PBEsol predicts that Sr2MnPbTe4 (space group #10) has a volume of the unit cell (Z = 1) of 258.3 Å³.
vdW-DF-cx predicts that PbSnS3 (space group #12) has a conventional cell volume of 481.8 Å³ and a number of atoms in the cell of 20.
r²SCANh predicts that indium niobate (InNbO4) (space group #13) has a unit-cell volume of 143.8 Å³ and a number of formula units Z of 2.
MACE-MPA-0 (machine-learned potential) predicts that BaPdO3 (space group #186) has a volume of the unit cell (Z = 2) of 159.0 Å³ and a volume per atom of 15.90 Å³.
optPBE-vdW predicts that WMoPt2 (space group #47) has a unit cell volume (4 atoms) of 62.65 Å³ and a volume per atom of 15.66 Å³.
r2SCAN gives Bi2O3 (space group Fd-3m) a unit-cell volume of 1450 Å³ and a number of formula units Z of 16.
PBE gives LaY3Co4Si4 (space group #99) a cell volume V of 217.9 Å³, a number of atoms in the cell of 12 and a volume per atom of 18.16 Å³.
HSE06 gives Ag2CdSnSSe3 (space group #8) a volume of the conventional unit cell (Z = 2) of 437.4 Å³.
r²SCAN+U predicts that CuMoO2 (space group #166) has a unit cell volume (hexagonal axes, Z = 3) of 156.5 Å³ and a volume per atom of 13.04 Å³.
r²SCAN+rVV10 gives Ba3Pd4Sb4 (space group #47) a unit-cell volume (Z = 1) of 297.4 Å³ and a volume per atom of 27.04 Å³.
r2SCAN predicts that W2CuPt (space group Pmm2) has a cell volume V (Z = 1) of 58.63 Å³ and a volume per atom of 14.66 Å³.
r2SCAN gives SrCaIrPtSn4 (space group #38) a conventional cell volume (16 atoms) of 378.0 Å³.
r2SCAN predicts that W2Co6Al3Cu (space group I4mm) has a unit cell volume of 280.6 Å³ and a number of formula units Z of 2.
PBEsol predicts that Be4CdTe5 (space group I-4m2) has a unit-cell volume of 485.1 Å³ and a number of formula units Z of 2.
LDA predicts that Sc2GaAlN4 (space group #8) has a unit cell volume (16 atoms) of 157.8 Å³.
LAK predicts that Be2AlP5 (space group I-4) has a cell volume of 275.0 Å³, a number of atoms in the cell of 16 and a volume per atom of 17.19 Å³.
PBEsol predicts that SnSiC2 (space group #115) has a conventional cell volume (4 atoms) of 51.53 Å³.
r2SCAN gives SrCoSb2S5 (space group C2/c) a unit cell volume (36 atoms) of 829.4 Å³.
PBEsol predicts that Tl2SeCl4Br2 (space group #139) has a volume of the conventional unit cell of 487.9 Å³ and a number of atoms in the cell of 18.
PET-OMat-S (machine-learned potential) predicts that gold(I) chloride (AuCl) (space group #194) has a unit cell volume (4 atoms) of 128.3 Å³ and a volume per atom of 32.07 Å³.
rev-vdW-DF2 predicts that BiPOS2 (space group #129) has a volume of the conventional unit cell (Z = 2) of 182.3 Å³ and a volume per atom of 18.23 Å³.
r2SCAN gives Ta2Nb3Al (space group #65) a cell volume V of 212.0 Å³, a number of atoms in the cell of 12 and a volume per atom of 17.67 Å³.
SevenNet-0 (machine-learned potential) predicts that ilmenite-type ZnTiO3 (space group R-3) has a cell volume V (hexagonal axes) of 320.7 Å³, a number of formula units Z of 6 and a volume per atom of 10.69 Å³.
r²SCAN+rVV10 predicts that chalcopyrite silver indium selenide has a volume of the conventional unit cell (16 atoms) of 441.6 Å³ and a volume per atom of 27.60 Å³.
r²SCAN+U predicts that Bi2Cu9Ti12O36 (space group #147) has a conventional cell volume (59 atoms) of 612.4 Å³.
BEEF-vdW gives CsKAcBiTe4 (space group #10) a cell volume of 351.5 Å³ and a number of atoms in the cell of 8.
r²SCAN+SOC predicts that RaSnF6 (space group #148) has a volume of the unit cell (hexagonal axes) of 370.4 Å³, a number of formula units Z of 3 and a volume per atom of 15.43 Å³.
r2SCAN gives MoP (space group P63/mmc) a cell volume (4 atoms) of 57.79 Å³.
r2SCAN predicts that CoAgCu4 (space group #99) has a unit cell volume of 74.42 Å³ and a number of formula units Z of 1.
r2SCAN gives cubic perovskite SrTaO3 a unit-cell volume of 65.53 Å³ and a number of atoms in the cell of 5.
r2SCAN predicts that HfPt2 (space group #225) has a cell volume V (Z = 4) of 239.2 Å³ and a volume per atom of 19.93 Å³.
PET-OMat-S (machine-learned potential) predicts that Ti2V2CN3 (space group #65) has a unit cell volume of 149.2 Å³ and a number of formula units Z of 2.